DFT results

tetragonal Pt14MnW (P4/mmm) by DFT-r2SCAN → magnetic moment 0.00 μB per formula unit